DFT results

Formula, Symmetry, Method, Remark, Highest zone-center phonon frequency [cm-1]
tetragonal Sr2Ag2NiO2Se2, No. 139, r2SCAN meta-GGA, without LO-TO splitting, 444
trigonal CaMg2SbAs, No. 156, r2SCAN+rVV10, without LO-TO splitting, 271
Pb5Se4Te, I4/mmm, PET-OMat-S (machine-learned potential), without LO-TO splitting, 133
trigonal RbNiSbF6, No. 143, r2SCAN meta-GGA, without LO-TO splitting, 472